Calculated properties

1. hexagonal BaGaBO3F2 (space group #176): TASK calculated min. direct gap minus E_g (TASK mGGA) 0.45 eV